Computed values

Formula  Space group  Theory  Calculated band gap [eV]
Al2In2N2PAs  No. 1  SCAN+rVV10  1.0